First-principles data

CdO (P63/mmc)
functional: MS0
volume of the conventional unit cell: 53.19 Å³
number of formula units Z: 2
volume per atom: 13.30 Å³

ZrTa<sub>3</sub>C<sub>4</sub> (Pm-3m)
functional: MACE-MPA-0 (machine-learned potential)
volume of the conventional unit cell: 92.63 Å³
number of formula units Z: 1
volume per atom: 11.58 Å³

CsYbGeS<sub>3</sub> (Cmcm)
functional: r2SCAN+rVV10
volume of the conventional unit cell (24 atoms): 682.8 Å³

Zr<sub>3</sub>Bi (P6<sub>3</sub>/mmc)
functional: r²SCAN
volume of the conventional unit cell: 183.9 Å³
number of formula units Z: 2

PtRuAl<sub>2</sub> (Fm-3m)
functional: LDA
volume of the conventional unit cell: 210.5 Å³
number of atoms in the cell: 16

BaHF (barium fluorohydride) (F-43m)
functional: PET-MAD-S 1.6 (machine-learned potential)
volume of the conventional unit cell: 241.1 Å³
number of formula units Z: 4
volume per atom: 20.09 Å³

Ir<sub>5</sub>LiAl<sub>4</sub> (P4/mmm)
functional: PBEsol
volume of the conventional unit cell (Z = 1): 130.3 Å³

MnVO4 (Cm)
functional: r2SCAN+U
volume of the conventional unit cell: 252.5 Å³
number of atoms in the cell: 24